TaZr2C2 in P63/mmc by PET-OMat-S (machine-learned potential) → minimum optical phonon frequency ω$_{min}$ at the Γ point (imaginary modes negative) -37.00 cm-1
trigonal C$_3$MoZr$_2$ in P$\bar{3}$m1 by DFT-r2SCAN → average volume per atom 12.0 Å³ per atom